r2SCAN predicts that β-trilithium vanadate has an electron polaron level depth (E_CBM − ε_pol) of 1.97 eV and a stabilization energy due to electron self-trapping of 0.93 eV.